intermetallic NiSn4 in Fddd, #70 was studied in DFT-r2SCAN, where its energy above hull equals 105 meV/atom, its cohesive energy equals 3.52 eV/atom, its states at Fermi level equals 0.43 per eV per atom, its unenhanced Sommerfeld coefficient equals 5.10 mJ/(mol K²), its density equals 7.50 g/cm³ and its formation energy with spin-orbit coupling equals 0.024 eV/atom.